We ran r²SCAN on orthorhombic Mg2LaPd2 (Fmmm, #69) and found that its volume is 22 Å³ per atom.

We ran PBEsol on hexagonal La2Ni3Ge (P-6m2, #187) (biaxial ε_∥ = +1%, (0001) plane) and found that its lowest optical phonon at the zone centre (negative if imaginary) is 76.83 cm⁻¹.

When tetragonal Cu2GaAlTe4 (I-4, #82) is calculated with GW (G₀W₀@r2SCAN), the quasiparticle weight at valence top is 0.74 and the quasiparticle weight at conduction bottom is 0.78.

When tetragonal Sr2Pt4ZnGe3 (P-4m2, #115) is calculated with r²SCAN (remark: metallic, and in good metals electrons carry most of the heat), the bulk over shear modulus is 5.67, the longitudinal sound speed is 3.62 km/s, the transverse sound speed is 1.37 km/s, the mean sound speed is 1.55 km/s, the Debye temperature is 171 K and the minimum lattice thermal conductivity is 0.49 W/(m K).

We ran r²SCAN on monoclinic MgPb2Sn3Te5Se (Cm, #8) and found that its lattice constant a is 19.64 Å, its lattice constant b is 4.472 Å, its lattice constant c is 9.071 Å, its density is 6.519 g/cm³, its mean distance to the nearest neighbour is 2.978 Å and its β of the conventional cell is 104.8 °.

When Sb migration by the interstitial mechanism in ZnS (F-43m) (zinc-blende, charge -1) is calculated with HSE06 (remark: In r2SCAN a form with the displaced host atom further from the guest, or the host further rearranged, lies up to 0.2 eV below the lowest compact form), the migration barrier (in all three dimensions) is 0.44 eV.

We ran optB88-vdW on VWFe4 (F-43m) (remark: doubtful) and found that its magnetic moment is 0.8 μB per atom.

We ran r²SCAN on tetragonal Nb3Mo2Au (P4/mmm, #123) and found that its interband ε2 (3 eV) is 21 and its interband ε2 (5 eV) is 15.